{"formula": "IrLaO6Sb", "sg": "P312, #149", "xc": "DFT (r2SCAN)", "cell volume [Å³]": 125.6, "number of formula units Z": 1}
{"formula": "CaY4PtAu9", "sg": "I4mm", "xc": "DFT (r2SCAN)", "cell volume (Z = 2) [Å³]": 623.1}
{"formula": "CdO4Zn3", "sg": "P-43m, #215", "xc": "WC", "cell volume [Å³]": 102.3, "number of formula units Z": 1}
{"formula": "HfMn", "sg": "Pm-3m, #221", "xc": "DFT (r2SCAN)", "cell volume [Å³]": 35.68, "number of formula units Z": 1, "volume per atom [Å³]": 17.84}
{"formula": "B6Nd", "sg": "Pm-3m, #221", "xc": "DFT-PBEsol", "cell volume [Å³]": 69.44, "number of atoms in the cell": 7}
{"formula": "Mg2V2O7", "sg": "P-1", "xc": "DFT (r2SCAN)", "cell volume (22 atoms) [Å³]": 265.3}
{"formula": "CuGaMnPt", "sg": "F-43m, #216", "xc": "PET-OMat-S (machine-learned potential)", "cell volume (Z = 4) [Å³]": 226.2}
{"formula": "CrB2", "sg": "R-3m", "xc": "PET-OMat-S (machine-learned potential)", "cell volume (hexagonal axes, 18 atoms) [Å³]": 141.3}
{"formula": "Al3GaP3Sb", "sg": "Cm, #8", "xc": "DFT (r2SCAN)", "cell volume [Å³]": 360.3, "number of formula units Z": 2}
{"formula": "B19 PdTi", "xc": "DFT (r2SCAN)", "cell volume (4 atoms) [Å³]": 62.68, "volume per atom [Å³]": 15.67}
{"formula": "AsBa4Rh", "sg": "P2_1/c, #14", "xc": "DFT (r2SCAN)", "cell volume (Z = 2) [Å³]": 543.2}
{"formula": "CdMg2O4Zn", "sg": "I-4, #82", "xc": "vdW-DF-C09", "cell volume [Å³]": 208.4, "number of formula units Z": 2, "volume per atom [Å³]": 13.02}
{"formula": "Co2Ge2Zn", "sg": "P-3m1, #164", "xc": "DFT (r2SCAN)", "cell volume [Å³]": 66.01, "number of formula units Z": 1}
{"formula": "AgZr3Te6", "sg": "P-31m", "xc": "DFT (r2SCAN)", "cell volume [Å³]": 299.9, "number of atoms in the cell": 10, "volume per atom [Å³]": 29.99}
{"formula": "CuIn2LiTe4", "sg": "I-4, #82", "xc": "DFT (LDA)", "cell volume [Å³]": 473.7, "number of atoms in the cell": 16, "volume per atom [Å³]": 29.60}
{"formula": "Ba4SrAu2S7O", "sg": "Cm", "xc": "DFT-PBEsol", "cell volume [Å³]": 762.6, "number of atoms in the cell": 30}